Computed values

Compound, Space group, System, Theory, Remark, Result
Sn2GeSe3, P3m1, (11-20) in-plane biaxial strain of +0.8%, r2SCAN meta-GGA, -, lowest ω_opt(Γ) (< 0 if imaginary) 42.89 cm⁻¹
As16S17, P1, (102) surface, r²SCAN+rVV10, -, surface formation energy 0.18 J/m2
BiCuF6, R-3, -, r2SCAN meta-GGA, -, ab-plane effective electron mass 7.2 mₑ; m_e*[001] 17 mₑ
Ba3Fe2SnO9, P-3m1, -, r²SCAN+U, -, V/N 13.0 Å³/atom
Au2SbAsTe2, Cc, temperature: 300, r²SCAN+rVV10, -, "LTC in the direction of easiest heat flow at 300 K from the phonon Boltzmann equation at the r2SCAN level 3.42 W/(m·K); isotope-pure κ_ph at T = 300 K, averaged over directions (BTE, r2SCAN) 2.60 W/(m·K); r2SCAN BTE 4ph share of heat-carrying phonon scattering at T = 300 K 9.0 %; phonon mean free path at 50% cumulative lattice thermal conductivity at 300 K (BTE, r2SCAN) 44.7 nm; lattice thermal conductivity along the a axis at 300 K from the Boltzmann transport equation with r2SCAN 3.18 W/(m·K); κ_lat,b (300 K, BTE, r2SCAN) 1.49 W/(m·K)"
GaAl2As3, Pmn21, -, r2SCAN meta-GGA, doubtful, m_e* 0.33 mₑ
MgZrGa6, P4/mmm, "Cd substituting for Ga (site 2 of 2), 1/24 substitution", DFT (PBEsol), -, substitutional energy 0.41 eV
"film of delafossite PtCoO2(0001) on trigonal Ti2O(0001), fit 3", -, -, r²SCAN+rVV10, -, work of separation 8.50 J/m2; minimum interfacial distance 2.58 Å; contact potential difference Φ(PtCoO2) − Φ(Ti2O) 0.143 eV
c-boron nitride, -, O substituting for N complexed with a B monovacancy, HSE06 hybrid DFT, -, total magnetisation (charge state +1) 1 Bohr magnetons; total magnetisation (charge state 0) 2 Bohr magnetons; total magnetisation (charge state -1) 1 Bohr magnetons; total magnetisation (charge state -2) 0 Bohr magnetons
YCuZnP2, P3m1, -, GW (G₀W₀@HSE06), -, QP weight at the VBM 0.77; CBM quasiparticle weight Z 0.79
LuZrBi, P4/nmm, -, DFT (PBEsol), -, mean density of states in a window of roughly ±0.2 eV centred on E_F 0.837 states/eV per atom; shear modulus (VRH average) 30.87 GPa; Young's modulus (Voigt–Reuss–Hill average) 82.42 GPa; stiffness matrix element C11 97.38 GPa; stiffness matrix element C12 74.01 GPa; stiffness matrix element C13 65.46 GPa
Mg3RhBi, Pmma, -, r2SCAN meta-GGA, -, wavelength of the reflectance dip 520 nm; reflectivity at the bottom of the spectral dip 50 %
HfTiZnN, Cmcm, -, r2SCAN meta-GGA, -, V/N 13.7 Å³/atom
HgMnIO6, C2, -, r2SCAN meta-GGA, -, EFG V_zz (Mn) -5.78 ×10²¹ V/m²; magnitude of C_Q(Mn) 46.1 MHz; EFG V_zz (I) 5.92 ×10²¹ V/m²; EFG asymmetry parameter η at the I site 0.18
Y2Mn2Si2C, C2/m, -, r2SCAN meta-GGA, -, C46 4.1 GPa
YAlGeO5, Pbam, -, r2SCAN meta-GGA, -, "single-axis rms displacement u_rms (Y, 0 K) 0.033 Å; single-axis rms displacement u_rms (Al, 0 K) 0.041 Å; single-axis rms displacement u_rms (Ge, 0 K) 0.032 Å; single-axis rms displacement u_rms (O, 0 K) 0.051 Å"
Ir3PtCoNi, Pm, "m/n superlattice, m = 1, n = 1", HSE06 hybrid DFT, "doubtful: the cells may be in different spin or electronic states, so their differences needn't come from the stated change", total magnetic moment per atom 0.57 μ_B/atom
Cs3IrF6, C2/m, -, r2SCAN meta-GGA, -, calculated bandgap 3.08 eV
CaCo(SeO4)2, R-3, -, r²SCAN+U, -, total magnetic moment per atom 0.25 μ_B/atom
Ba2TbReO6, Fm-3m, -, r2SCAN meta-GGA, -, Pugh's ductility index (B/G) 2.28; v_l 5.55 km s⁻¹; speed of sound (transverse waves) 2.92 km s⁻¹; average speed of sound 3.27 km s⁻¹; θ_Debye 396 K; minimal lattice thermal conductivity (k_min) 1.0 W/(m·K)
Sr2GdBiO6, P21/c, absolute temperature 600 K, r2SCAN meta-GGA, -, phonon frequency below which 50% of the heat is carried 49 cm⁻¹; phonon frequency below which 90% of the heat is carried 153 cm⁻¹
CeTi2O6, C2/c, -, r2SCAN meta-GGA, -, rigidity modulus 60 GPa; elastic modulus (E) 158 GPa
LaPdPtGa, P-6m2, -, r2SCAN meta-GGA, -, ρλ product along the least favorable axis 22.8 ×10⁻¹⁶ Ω m²
lithium cadmium borate, P-1, -, r2SCAN meta-GGA, -, B–O nearest-neighbor distance 1.37 Å; Li–O nearest-neighbor distance 1.89 Å; Cd–O nearest-neighbor distance 2.19 Å
NbAu2, P6/mmm, -, HSE06 hybrid DFT, -, calculated bandgap 0.00 eV
KV(SO4)2, R-3, absolute temperature 300 K, r²SCAN+U, -, median mean free path Λ of thermal energy carriers 5.7 nm; thermal-conductivity-weighted median phonon group velocity 2.7 km s⁻¹; median lifetime of heat-carrying phonons 2.3 ps
Mg2HfTiN4, P-1, P-1 order, PET-OMAD-S (machine-learned potential), -, "shear modulus (VRH average) 143.1 GPa; Young's modulus (Voigt–Reuss–Hill average) 345.2 GPa; maximum zone-centre vibrational frequency of the computational cell 699.6 cm⁻¹; Voigt-Reuss-Hill Poisson ratio ν_VRH 0.206; polycrystalline longitudinal elastic wave velocity v_l 7.652 km s⁻¹; speed of sound (shear waves, polycrystal) 4.656 km s⁻¹"
Mg3Y2CuAu, C2, "ordered, space group C2", AM05, doubtful: it includes the strain energy of another functional's geometry, E_form -0.31 eV/atom
GaPSe2S2, P222, -, r²SCAN+rVV10 shifted to the HSE06 gap, -, index of refraction along a at a wavelength of 589 nm 2.43; b-axis refractive index at 589 nm 2.46; refractive index n_c at 589 nm 2.29
YSc2In3TeS5, Cm, -, DFT (PBEsol), -, Debye characteristic temperature from elastic data 216.1 K
PbCd5Cl12, C2/m, -, r²SCAN+rVV10, -, E_above_hull 25 meV/atom; cohesive energy E_c 2.83 eV/atom; calculated density 4.31 g/cm³; SOC-corrected formation energy -1.391 eV/atom
MnPtSbO6, Pc, -, r²SCAN+U, -, Pugh's ductility index (B/G) 2.61; v_l 6.44 km s⁻¹; speed of sound (transverse waves) 3.25 km s⁻¹; average speed of sound 3.64 km s⁻¹; θ_Debye 487 K; minimal lattice thermal conductivity (k_min) 1.5 W/(m·K)